BaCaSi in No. 62 | r²SCAN | formation energy -0.5 eV/atom
Ta$_{3}$WAs$_{4}$ in No. 2 | TPSS (remark: doubtful: it includes the strain energy of another functional's geometry) | formation energy -0.4 eV/atom
Au$_{2}$AgZn in No. 123 | AM05 | formation energy -0.2 eV/atom
Mn$_{2}$Pd$_{3}$Ge in No. 12 | r²SCAN | formation energy -0.5 eV/atom